DFT results

## PZT 50/50 (R3m), Zr vacancy
r2SCAN with HSE06 band edges results
unpaired-electron count n_unp at a net charge of +2: 0.00
unpaired-electron count n_unp at a net charge of +1: 1
unpaired-electron count n_unp at a net charge of 0: 2
unpaired-electron count n_unp at a net charge of -4: 0.00

## zinc chloroborate (F-43c)
r²SCAN results
non-SOC r2SCAN band gap: 5.66 eV